Crystal & Space group & System & Theory & Remark & Result \\
\hline
BiInO3 & Pna21 & interstitial In & r2SCAN with HSE06 band edges & further charges may be stable & emission width at 300 K (hole capture at charge +1) 0.53 eV \\
TiSi$_2$O$_6$ & No. 15 & Mn substitutional on Ti & r2SCAN with HSE06 band edges & further charges may be stable & emission width at 300 K (hole capture at charge -1) 0.72 eV \\